amorphous O66.67Zr33.33, B interstitial (B_i)
functional: HSE06
remark: this method failed its lab check; a learned potential made the glass
standard deviation of the thermodynamic transition level ε(+3/+1) with respect to the VBM, over sites: 0.27 eV